Simulation summary

Formula  Symmetry  Functional  DOS at the Fermi level [per eV per atom]
tetragonal La₂PtZn₃Ge₄  P4̄m2, tetragonal  DFT (r2SCAN)  0.31
tetragonal Zr₃Ni₂  P4/mbm, tetragonal  DFT (r2SCAN)  0.96
orthorhombic Ca₆Ag₅Zn  Cmmm, orthorhombic  DFT (r2SCAN)  0.78
monoclinic Sc₃Pd₂Al₄  C2/m, monoclinic  DFT (r2SCAN)  0.42
orthorhombic Y₆Ag₅Sb  Immm, orthorhombic  DFT (r2SCAN)  0.70
Nb2Si  I4/mcm  DFT (r2SCAN)  0.60
orthorhombic Mg₃Pt₅  Cmmm, orthorhombic  DFT (r2SCAN)  0.49
monoclinic Ca₂Au₃Zn₂  C2/m, monoclinic  DFT (r2SCAN)  0.49
hexagonal CaFe₃Si₂  P6/mmm, hexagonal  DFT (r2SCAN)  0.64
hexagonal Sr₂Au₃In₆  P6̄2m, hexagonal  DFT (r2SCAN)  0.33
hexagonal CaIr₃Sn₂  P6/mmm, hexagonal  DFT (r2SCAN)  0.46
monoclinic La₈FeAg₂  C2/m, monoclinic  DFT (r2SCAN)  0.96